At the DFT (LDA) level, C4H8N10S8 [P-1] shows a conventional cell volume (30 atoms) of 371.8 Å³.

At the rev-vdW-DF2 level, ordered GaTe0.375Se0.625 [P3m1, no. 156] shows a conventional cell volume (16 atoms) of 434.3 Å³.

According to DFT-PBEsol, Sn5Ge3Pb4 [P3m1] has a conventional cell volume (12 atoms) of 401.0 Å³ and a volume per atom of 33.42 Å³.

At the DFT-PBEsol level, Ti2MnFePd2Al2 [P-4m2, no. 115] shows a conventional cell volume (Z = 1) of 106.9 Å³.

According to MACE-MPA-0 (machine-learned potential), ordered Zr0.5Ti0.5N [P2/m, no. 10] has a conventional cell volume of 175.4 Å³, a number of atoms in the cell of 16 and a volume per atom of 10.96 Å³.

According to GFN1-xTB (tight binding), Co2PtNiSi4 (cobalt platinum nickel silicide) [Pm, no. 6] (remark: doubtful: it relaxed to a cell whose proportions differ from the given one's by over 8%) has a conventional cell volume of 107.6 Å³, a number of atoms in the cell of 8 and a volume per atom of 13.45 Å³.

According to DFT (r2SCAN), beta-GaAlO3 has a conventional cell volume (20 atoms) of 196.8 Å³.

According to RPBE, γ-Mg2SiO4 has a conventional cell volume (Z = 8) of 558.6 Å³ and a volume per atom of 9.975 Å³.

According to r2SCAN+D3(BJ), YAgTe2 (yttrium silver telluride) [P-42_1m, no. 113] has a conventional cell volume (Z = 2) of 234.0 Å³.

According to DFT-PBE, PtCoSi (platinum cobalt silicide) [F-43m, no. 216] has a conventional cell volume of 175.2 Å³ and a number of formula units Z of 4.

According to DFT (r2SCAN), Fe3Se4 (iron selenide) [C2/m, no. 12] has a conventional cell volume of 287.8 Å³ and a number of formula units Z of 2.

At the rigid-ion Morse (force field) level, TiSiO4 [Cc, no. 9] shows a conventional cell volume of 480.4 Å³ and a number of formula units Z of 4.

According to HSE06+D3, Re4Si7 (rhenium silicide) [Cm, no. 8] has a conventional cell volume (Z = 4) of 576.4 Å³.

According to r2SCAN+D3(BJ), HfTaSe2Te2 [P2/m, no. 10] has a conventional cell volume (Z = 1) of 156.9 Å³ and a volume per atom of 26.15 Å³.

At the vdW-DF-cx level, Pb2O3 (lead oxide) [P2_1/c, no. 14] shows a conventional cell volume (Z = 4) of 310.2 Å³ and a volume per atom of 15.51 Å³.

At the rigid-ion Morse (force field) level, MgZnSn4O10 (magnesium zinc tin oxide) [Amm2, no. 38] shows a conventional cell volume of 413.8 Å³, a number of formula units Z of 2 and a volume per atom of 12.93 Å³.

According to DFT (r2SCAN), intermetallic Cu9Sn2Rh [Immm, no. 71] has a conventional cell volume of 321.3 Å³ and a number of formula units Z of 2.

According to DFT (r2SCAN), Eu2Pt2O7 (europium platinum oxide) [Fd-3m, no. 227] has a conventional cell volume of 1094 Å³ and a number of atoms in the cell of 88.

According to DFT (r2SCAN), VFe4AlSi2 (vanadium iron aluminum silicide) [R-3m, no. 166] has a conventional cell volume (hexagonal axes) of 256.1 Å³, a number of formula units Z of 3 and a volume per atom of 10.67 Å³.

At the vdW-DF-cx level, intermetallic NbNi2Mg [P4/mmm, no. 123] shows a conventional cell volume of 58.93 Å³ and a number of formula units Z of 1.

According to PET-OMat-S (machine-learned potential), intermetallic AuAl [Cmmm, no. 65] has a conventional cell volume of 69.00 Å³ and a number of formula units Z of 2.

According to MACE-MPA-0 (machine-learned potential), gamma-Ge3N4 [Fd-3m, no. 227] has a conventional cell volume (Z = 8) of 576.4 Å³.

According to r2SCAN+rVV10, La21As16Te8 [P-3m1, no. 164] has a conventional cell volume of 1470 Å³ and a number of formula units Z of 1.

At the r2SCAN+rVV10 level, US2Br2 [C2/m] shows a conventional cell volume (Z = 4) of 592.6 Å³ and a volume per atom of 29.63 Å³.

At the DFT (LDA) level, intermetallic SrAu2Ga [R-3m, no. 166] shows a conventional cell volume (hexagonal axes) of 269.7 Å³ and a number of formula units Z of 3.

According to r2SCAN+D4, LiB [R-3m] has a conventional cell volume (hexagonal axes, Z = 6) of 130.8 Å³.

At the CHGNet 0.3.0 (machine-learned potential) level, ordered Hg0.25Zn0.75S [P-4m2, no. 115] shows a conventional cell volume of 174.5 Å³, a number of atoms in the cell of 8 and a volume per atom of 21.81 Å³.

According to DFT (r2SCAN), Cu3AcTc4O12 (copper actinium technetium oxide) [Im-3, no. 204] has a conventional cell volume of 437.6 Å³ and a number of atoms in the cell of 40.

At the hybrid DFT (HSE06) level, Mg2ScWO6 (magnesium scandium tungsten oxide) [R3, no. 146] shows a conventional cell volume (hexagonal axes) of 325.3 Å³ and a number of formula units Z of 3.

At the DFT (r2SCAN) level, Ba2HfTaO6 (barium hafnium tantalum oxide) [Fm-3m, no. 225] shows a conventional cell volume of 564.8 Å³ and a number of formula units Z of 4.

According to SCAN+rVV10, In2AlP2Sb [P3m1, no. 156] has a conventional cell volume of 158.2 Å³, a number of atoms in the cell of 6 and a volume per atom of 26.36 Å³.

According to DFT (r2SCAN), Na6Mn5Te8 [C2] has a conventional cell volume of 1162 Å³ and a number of formula units Z of 2.